Calculated properties

r2SCAN run on (110) Ba3Zn5In2O11 surface [F-43m], top layer ZnO2 (out of Zn3InO6), then 2 Ba, O, Zn2InO4 (out of Zn3InO6) and Ba2Zn4In2O8, from the bulk band edges finished: surface electron affinity χ = 3.06 eV
r2SCAN run on (101) RbF·H2O surface [Pnma], top layer RbO2, then 2 H, from the bulk band edges finished: surface electron affinity χ = 0.61 eV
HSE06 run on (11-1) Ba2SrMoO6 surface [C2/m], top layer O, then SrMoO2, from the bulk band edges finished: surface electron affinity χ = 2.61 eV
r2SCAN run on (110) In2PSb surface [I-42d], t_film = 4.4 Å finished: surface electron affinity χ = 3.55 eV
r2SCAN run on (001) La2PtO2 surface [I4/mmm], top layer a half-occupied layer of Pt, then La, from the bulk band edges finished: surface electron affinity χ = 3.54 eV
HSE06 run on (10-12) MgSiTeO6 surface [P-31c], top layer 2 O, then O, from the bulk band edges finished: surface electron affinity χ = 4.14 eV
HSE06 run on (001) PbCl2-type calcium fluoride surface, top layer F, then Ca, from the bulk band edges finished: surface electron affinity χ = -0.94 eV
HSE06 run on (100) Ruddlesden-Popper Ba4Zr3S10 surface [I4/mmm], top layer Ba4Zr3S10, then Ba4Zr3S10, from the bulk band edges finished: surface electron affinity χ = 3.86 eV
r2SCAN run on (100) perovskite TbRhO3 surface, top layer 2 O, then Tb, from the bulk band edges (remark: 4f levels left out) finished: surface electron affinity χ = 3.68 eV
r2SCAN+U+rVV10 run on (010) RbTiBr3 surface [P-1], top layer RbBr, then 2 Br, from the bulk band edges finished: surface electron affinity χ = 2.00 eV
r2SCAN run on KBaBi [P63/mmc], (11-20) surface, 12.1 Å film finished: surface electron affinity χ = 2.40 eV
HSE06 run on (001) Pd(SeO3)2 surface [P21/c], top layer O, then Se, from the bulk band edges finished: surface electron affinity χ = 5.16 eV
r2SCAN run on CsAuTe2Se [C2/c], (110) surface, 11.6 Å film finished: surface electron affinity χ = 3.84 eV
r2SCAN run on TiPtSe4, two-dimensional structure finished: electron affinity χ = 4.84 eV
HSE06 run on (10-11) Ba4RhO6 surface [R-3c], top layer O, then 2 Ba, from the bulk band edges finished: surface electron affinity χ = 1.50 eV
r2SCAN run on Dy2O3 [Ia-3], (110) surface, ending in DyO2 over O, from the bulk band edges (remark: 4f levels left out) finished: surface electron affinity χ = 0.84 eV